DFT results

Task: estimate the DFT (r2SCAN) result for LaSn2 (Cmmm, orthorhombic).
Answer: unit cell volume (Z = 4) 356.4 Å³ and volume per atom 29.70 Å³

Q: What does DFT (r2SCAN) give for In7AlSb8 (F-43m, cubic)?
A: The unit cell volume is 2203 Å³ and the number of formula units Z is 4.

Q: What does HISS give for Ba2Ag4InSi3 (P-4m2)?
A: The unit cell volume (Z = 1) is 231.1 Å³.

Q: What does PET-OMat-S (machine-learned potential) give for Be2STe (I-42d, tetragonal)?
A: The unit cell volume is 290.9 Å³ and the number of atoms in the cell is 16.

Q: What does DFT-PBE give for TaHf5 (P-62m)?
A: The unit cell volume (Z = 1) is 131.2 Å³.

Task: estimate the r2SCAN+U result for HgCoPu2O8 (Cmmm).
Answer: unit cell volume 321.1 Å³ and number of formula units Z 2

Q: What does DFT (r2SCAN) give for wolframite-type iron(III) niobate?
A: The unit cell volume is 130.6 Å³ and the number of formula units Z is 2.

Task: estimate the N12 result for Ag5Cu3 (P2/m, monoclinic).
Answer: unit cell volume 121.0 Å³ and number of atoms in the cell 8

Q: What does HSEsol give for Ir2ZnAl (Fm-3m, cubic)?
A: The unit cell volume is 210.1 Å³ and the number of formula units Z is 4.

Q: What does DFT (r2SCAN) give for CrB-type LaGa?
A: The unit cell volume (Z = 4) is 224.3 Å³.

Q: What does DFT (r2SCAN) give for PdAuIn (R-3m, rhombohedral)?
A: The unit cell volume (hexagonal axes) is 350.4 Å³ and the number of atoms in the cell is 18.

Q: What does vdW-DF-cx give for gold (Im-3m, cubic)?
A: The unit cell volume is 35.02 Å³ and the number of atoms in the cell is 2.